Simulation summary

Compound; Space group; Theory; Cell volume [Å³]; Number of atoms in the cell
TaZnCd2In3; C2/m; HSE06; 307.3; 14